When C10H18FN7STe (space group P-1, No. 2) is calculated with r2SCAN+rVV10, the number of 5s electrons per tellurium atom in filled states is 1.7, the occupied Te 5s band center relative to the valence band maximum is -9.04 eV, the number of 5p electrons per tellurium atom in filled states is 2.9, the occupied Te 5p band center relative to the valence band maximum is -2.32 eV, the number of 3p electrons per sulfur atom in filled states is 2.7 and the occupied S 3p band center relative to the valence band maximum is -5.74 eV.
We ran r2SCAN on Sr2ScIrO6 (space group C2/m) and found that its number of 3d electrons per scandium atom in filled states is 1.3, its occupied Sc 3d band center relative to the Fermi level is -4.15 eV, its number of 5d electrons per iridium atom in filled states is 6.3, its occupied Ir 5d band center relative to the Fermi level is -4.80 eV, its number of 2p electrons per oxygen atom in filled states is 5.1 and its occupied O 2p band center relative to the Fermi level is -3.74 eV.
When Ti2VSi2 (space group P4/mbm, No. 127) is calculated with r2SCAN, the number of 3d electrons per titanium atom in filled states is 3.1, the occupied Ti 3d band center relative to the Fermi level is -1.82 eV, the number of 3d electrons per vanadium atom in filled states is 3.9, the occupied V 3d band center relative to the Fermi level is -1.29 eV, the number of 3p electrons per silicon atom in filled states is 3.1 and the occupied Si 3p band center relative to the Fermi level is -3.43 eV.
We ran r2SCAN+rVV10 on NpH2Br8 (space group C2/m) and found that its number of 6d electrons per neptunium atom in filled states is 2.6, its number of 5f electrons per neptunium atom in filled states is 3.9, its occupied Np 5f band center relative to the valence band maximum is -1.16 eV, its number of 1s electrons per hydrogen atom in filled states is 0.5, its occupied H 1s band center relative to the valence band maximum is -4.51 eV and its number of 4p electrons per bromine atom in filled states is 5.1.
When La3AuGa2 (space group P4/mmm, No. 123) is calculated with r2SCAN, the number of 4s electrons per gallium atom in filled states is 1.2, the occupied Ga 4s band center relative to the Fermi level is -5.85 eV, the number of 4p electrons per gallium atom in filled states is 1.9 and the occupied Ga 4p band center relative to the Fermi level is -1.36 eV.
We ran r2SCAN on Y3Ni4Sn2 (space group C2/m, No. 12) and found that its number of 4d electrons per yttrium atom in filled states is 2.1, its occupied Y 4d band center relative to the Fermi level is -2.30 eV, its number of 3d electrons per nickel atom in filled states is 8.9, its occupied Ni 3d band center relative to the Fermi level is -1.85 eV, its number of 5s electrons per tin atom in filled states is 1.3 and its occupied Sn 5s band center relative to the Fermi level is -8.32 eV.
When Hf2InB (space group R-3m, No. 166) is calculated with r2SCAN, the number of 5d electrons per hafnium atom in filled states is 2.9, the occupied Hf 5d band center relative to the Fermi level is -1.97 eV, the number of 5s electrons per indium atom in filled states is 1.2, the occupied In 5s band center relative to the Fermi level is -5.17 eV, the number of 5p electrons per indium atom in filled states is 2.2 and the occupied In 5p band center relative to the Fermi level is -2.27 eV.
When FeRh4ZnAl2 (space group P4/mmm, No. 123) is calculated with r2SCAN, the number of 3d electrons per iron atom in filled states is 6.4, the occupied Fe 3d band center relative to the Fermi level is -3.94 eV, the number of 4d electrons per rhodium atom in filled states is 8.5, the occupied Rh 4d band center relative to the Fermi level is -2.84 eV, the number of 3d electrons per zinc atom in filled states is 10 and the occupied Zn 3d band center relative to the Fermi level is -7.21 eV.
When Sc6RhSb2 (space group P-62m) is calculated with r2SCAN, the number of 3d electrons per scandium atom in filled states is 1.8, the occupied Sc 3d band center relative to the Fermi level is -1.73 eV, the number of 4d electrons per rhodium atom in filled states is 8.4, the occupied Rh 4d band center relative to the Fermi level is -2.92 eV, the number of 5s electrons per antimony atom in filled states is 1.6 and the occupied Sb 5s band center relative to the Fermi level is -10.13 eV.
When HfNb3Co8 (space group R3m, No. 160) is calculated with r2SCAN, the number of 5d electrons per hafnium atom in filled states is 3.2, the occupied Hf 5d band center relative to the Fermi level is -2.76 eV, the number of 4d electrons per niobium atom in filled states is 4.4, the occupied Nb 4d band center relative to the Fermi level is -2.41 eV, the number of 3d electrons per cobalt atom in filled states is 7.7 and the occupied Co 3d band center relative to the Fermi level is -2.65 eV.
We ran r2SCAN on tetragonal mercury monoxide and found that its number of 5d electrons per mercury atom in filled states is 9.9, its occupied Hg 5d band center relative to the Fermi level is -5.64 eV, its number of 2p electrons per oxygen atom in filled states is 5.1 and its occupied O 2p band center relative to the Fermi level is -2.84 eV.
When Ba2MgUS6 (space group P21/c, No. 14) is calculated with r2SCAN+rVV10, the number of 5p electrons per barium atom in filled states is 6.0, the occupied Ba 5p band center relative to the valence band maximum is -11.98 eV, the number of 6d electrons per uranium atom in filled states is 3.0, the number of 5f electrons per uranium atom in filled states is 2.8, the occupied U 5f band center relative to the valence band maximum is -1.29 eV and the number of 3p electrons per sulfur atom in filled states is 4.8.